Calculated properties

With PBEsol, we obtain for Pu3Si2 in P4/mbm a unit cell volume (Z = 2) of 215.6 Å³.